Calculated properties

At the r²SCAN+D4 level, rhombohedral bismuth oxyselenide (Bi2O2Se) [R-3] shows a volume of the conventional unit cell (hexagonal axes) of 946.8 Å³ and a number of formula units Z of 9.
According to LAK, Al2Ga2P2AsSb [Pmm2] has a cell volume V of 190.4 Å³ and a number of atoms in the cell of 8.
At the DFT (r2SCAN) level, cubic Hf3ZrC4 [Pm-3m] shows a cell volume of 101.1 Å³ and a number of formula units Z of 1.
At the DFT (PBE) level, MgZr3Si4 [Imm2] shows a unit cell volume of 285.5 Å³ and a number of atoms in the cell of 16.